Compound & Symmetry & Theory & λ$_{ep}$ (r2SCAN) \\
\hline
Tb$_3$Al & #221 & linear response in r2SCAN & 0.82 \\